Calculated properties

- LaPt2Al3 (P6/mmm): r²SCAN nearest-neighbour bond length d(Pt–Al) 2.64 angstrom, nearest-neighbour bond length d(La–Pt) 3.20 angstrom
- Pd6MnV2 (No. 12): r²SCAN nearest-neighbour bond length d(Mn–Pd) 2.65 angstrom, nearest-neighbour bond length d(V–Pd) 2.67 angstrom
- Al5AuNi4 (No. 123): r²SCAN nearest-neighbour bond length d(Ni–Al) 2.47 angstrom, nearest-neighbour bond length d(Au–Al) 2.78 angstrom
- C10H15N5O2 (No. 2): r²SCAN+rVV10 nearest-neighbour bond length d(H–N) 1.03 angstrom, nearest-neighbour bond length d(C–H) 1.08 angstrom, nearest-neighbour bond length d(C–O) 1.22 angstrom, distance between nearest nitrogen atoms 1.29 angstrom, nearest-neighbour bond length d(C–N) 1.33 angstrom, distance between nearest carbon atoms 1.37 angstrom
- FrAsTeO6 (No. 149): r²SCAN nearest-neighbour bond length d(As–O) 1.85 angstrom, nearest-neighbour bond length d(Te–O) 1.94 angstrom, nearest-neighbour bond length d(Fr–O) 3.13 angstrom
- Ti2SbS (R3m): r²SCAN nearest-neighbour bond length d(Ti–S) 2.41 angstrom, nearest-neighbour bond length d(Ti–Sb) 2.82 angstrom
- InLiF4 (No. 60): r²SCAN nearest-neighbour bond length d(Li–F) 1.94 angstrom, nearest-neighbour bond length d(In–F) 2.03 angstrom
- Zn2Cd2KP3 (No. 166): r²SCAN nearest-neighbour bond length d(Zn–P) 2.37 angstrom, nearest-neighbour bond length d(Cd–P) 2.53 angstrom, nearest-neighbour bond length d(K–P) 3.35 angstrom
- Ga4Pt2MgSr (No. 38): r²SCAN nearest-neighbour bond length d(Pt–Ga) 2.57 angstrom, nearest-neighbour bond length d(Mg–Pt) 2.79 angstrom, nearest-neighbour bond length d(Sr–Pt) 2.82 angstrom
- ScPt5Al (P4/mmm): r²SCAN nearest-neighbour bond length d(Pt–Al) 2.51 angstrom, nearest-neighbour bond length d(Sc–Pt) 2.80 angstrom
- PuLaRbCl6 (No. 163): r²SCAN+rVV10 nearest-neighbour bond length d(La–Cl) 2.81 angstrom, nearest-neighbour bond length d(Pu–Cl) 2.83 angstrom, nearest-neighbour bond length d(Rb–Cl) 3.24 angstrom
- VSbSe3 (No. 62): r²SCAN+rVV10 nearest-neighbour bond length d(V–Se) 2.42 angstrom, nearest-neighbour bond length d(Sb–Se) 2.63 angstrom
- VTiTe4 (No. 12): r²SCAN+rVV10 nearest-neighbour bond length d(V–Te) 2.73 angstrom, nearest-neighbour bond length d(Ti–Te) 2.75 angstrom
- Ca7H12I2 (No. 174): r²SCAN nearest-neighbour bond length d(Ca–H) 2.22 angstrom, nearest-neighbour bond length d(Ca–I) 3.15 angstrom, nearest-neighbour bond length d(H–I) 3.17 angstrom
- Zn3Au4Ag (No. 123): r²SCAN nearest-neighbour bond length d(Au–Zn) 2.71 angstrom, nearest-neighbour bond length d(Ag–Au) 2.84 angstrom
- ordered In0.5Al0.5Cl3 (No. 5): r²SCAN+rVV10 nearest-neighbour bond length d(Al–Cl) 2.33 angstrom, nearest-neighbour bond length d(In–Cl) 2.52 angstrom
- Np2AcK3Se6 (No. 12): r²SCAN+rVV10 nearest-neighbour bond length d(Np–Se) 2.95 angstrom, nearest-neighbour bond length d(Ac–Se) 3.09 angstrom, nearest-neighbour bond length d(K–Se) 3.26 angstrom
- CoMoSi (No. 62): r²SCAN nearest-neighbour bond length d(Co–Si) 2.26 angstrom, nearest-neighbour bond length d(Mo–Si) 2.54 angstrom
- VTl2F4 (No. 139): r²SCAN+U nearest-neighbour bond length d(V–F) 2.07 angstrom, nearest-neighbour bond length d(Tl–F) 2.80 angstrom
- RuNi3Y2P4 (No. 115): r²SCAN nearest-neighbour bond length d(Ni–P) 2.25 angstrom, nearest-neighbour bond length d(Ru–P) 2.36 angstrom, nearest-neighbour bond length d(Y–P) 2.97 angstrom
- Ba3Mg2Zn (P4/mmm): r²SCAN nearest-neighbour bond length d(Ba–Zn) 3.57 angstrom, nearest-neighbour bond length d(Ba–Mg) 3.76 angstrom
- Sr3ScB3O9 (No. 148): r²SCAN nearest-neighbour bond length d(B–O) 1.36 angstrom, nearest-neighbour bond length d(Sc–O) 2.08 angstrom, nearest-neighbour bond length d(Sr–O) 2.51 angstrom
- PdIr5Sc6 (No. 65): r²SCAN nearest-neighbour bond length d(Sc–Ir) 2.78 angstrom, nearest-neighbour bond length d(Sc–Pd) 2.80 angstrom
- Ca3C3Se (No. 65): r²SCAN distance between nearest carbon atoms 1.32 angstrom, nearest-neighbour bond length d(Ca–C) 2.39 angstrom, nearest-neighbour bond length d(Ca–Se) 2.77 angstrom
- MgI2·H2O (No. 62): r²SCAN+rVV10 nearest-neighbour bond length d(O–H) 0.97 angstrom, nearest-neighbour bond length d(Mg–O) 2.01 angstrom, nearest-neighbour bond length d(H–I) 2.60 angstrom, nearest-neighbour bond length d(Mg–I) 2.90 angstrom
- NiTlO3 (No. 14): r²SCAN+U nearest-neighbour bond length d(Ni–O) 1.90 angstrom, nearest-neighbour bond length d(Tl–O) 2.22 angstrom
- InY3S6 (No. 36): r²SCAN nearest-neighbour bond length d(In–S) 2.43 angstrom, nearest-neighbour bond length d(Y–S) 2.69 angstrom
- orthorhombic Cr7C3: r²SCAN nearest-neighbour bond length d(Cr–C) 1.97 angstrom
- Sc2IrIn (P4/mmm): r²SCAN nearest-neighbour bond length d(Sc–Ir) 2.78 angstrom, distance between nearest indium atoms 3.14 angstrom
- Ga13Mg2 (No. 166): r²SCAN distance between nearest gallium atoms 2.56 angstrom, nearest-neighbour bond length d(Mg–Ga) 2.81 angstrom
- C3H3NO2S2 (No. 14): r²SCAN+rVV10 nearest-neighbour bond length d(C–H) 1.08 angstrom, nearest-neighbour bond length d(O–N) 1.25 angstrom, distance between nearest carbon atoms 1.37 angstrom, nearest-neighbour bond length d(C–S) 1.72 angstrom
- Bi3Pd5Ba (No. 63): r²SCAN nearest-neighbour bond length d(Pd–Bi) 2.69 angstrom, distance between nearest palladium atoms 2.82 angstrom, nearest-neighbour bond length d(Ba–Bi) 3.65 angstrom